First-principles data

Calculations on hexagonal NiNbP2 (P63/mmc) (fixed NiMoP2 cell) with PBEsol+DMFT yield a largest lasting moment of a d shell in the paramagnet of 0.047 μB, a largest instantaneous moment of a d shell of 1.708 μB and a mass enhancement of the quasiparticles of 1.102.